Computed values

[r²SCAN] MoNi (P21/m, monoclinic): PDOS(EF) of molybdenum 4d orbitals per eV per atom of Mo = 0.80, PDOS(EF) of nickel 3d orbitals per eV per atom of Ni = 0.84
[r²SCAN] Mg2RuB6 (Pbam, orthorhombic): mean interband ε″ (800–2500 nm) = 15
[r²SCAN] ordered W0.4Mo0.6 (I4/mmm, tetragonal): interband ε2 at 3 eV = 24, interband ε2 at 5 eV = 27
[r²SCAN] BaPd4SnP2 (P4/mmm): DOS at the Fermi level = 0.59 per eV per atom
[G₀W₀@r2SCAN (with r2SCAN's spin-orbit coupling added)] AlGeSiTe (P-3m1, trigonal): calculated lowest direct G₀W₀ quasiparticle gap including SOC = 1.70 eV, calculated energy of the minimum direct gap above Eg in G₀W₀ with SO coupling = 0.26 eV
[HSE06+SOC] SnGeTe2 (R3m): ni(300 K) = 3.3e+18 cm^-3, ni(600 K) = 1.6e+19 cm^-3, ni(900 K) = 4e+19 cm^-3
[r2SCAN+rVV10] amorphous Si93La7 oxynitride with 63% N (remark: a learned potential made the glass): mass density = 3.20 g/cm^3
[r2SCAN+U] Cs2NaTiF6 (C2/m, monoclinic): ΔHf = -3.37 eV per atom